Computed values

- glassy Si₂₅.₄Mg₁₁.₉O₆₂.₇: r²SCAN (remark: a learned potential made the glass) static relative permittivity 5.848